Computed values

Task: estimate the r2SCAN with spin–orbit coupling result for InSe2 [C2/m, monoclinic] (remark: The undoped crystal's own electrons and holes change the coefficient by 10 μV/K or more up to 10¹⁸ per cm³ at 600 K and up to 10¹⁹ at 900 K, and the second set's often at heavier doping and lower temperature too. Those values, of which some even have their sign reversed, hang on the gap, and on giving electrons and holes the same relaxation time. r2SCAN usually makes a gap too narrow. HSE06 gives these bands a gap of 0.87 eV).
Answer: intrinsic σ/τ along the most conductive axis at room temperature 0.00014 ×10¹⁸ per Ω m s, intrinsic σ/τ along the most conductive axis at 600 K 0.058 ×10¹⁸ per Ω m s, intrinsic σ/τ along the most conductive axis at 900 K 0.57 ×10¹⁸ per Ω m s, intrinsic conductivity per relaxation time σ/τ at room temperature along the second most conductive axis 9.3e-05 ×10¹⁸ per Ω m s, intrinsic conductivity per relaxation time σ/τ at 600 K along the second most conductive axis 0.037 ×10¹⁸ per Ω m s and intrinsic conductivity per relaxation time σ/τ at 900 K along the second most conductive axis 0.32 ×10¹⁸ per Ω m s

Task: estimate the r2SCAN+U shifted to the HSE06 gap result for BaZnFe6O11 [R-3m, rhombohedral].
Answer: lowest photon energy with direct absorption coefficient α_dir ≥ 1 μm⁻¹ 3.18 eV, theoretical E_onset − Eg 0.54 eV, lowest photon energy with direct absorption coefficient α_dir ≥ 10 μm⁻¹ 3.76 eV, α at 589 nm (direct transitions only) 0.00 per μm and ideal solar conversion efficiency of a 0.5 micron thick PV cell without phonon-assisted absorption 2.4 %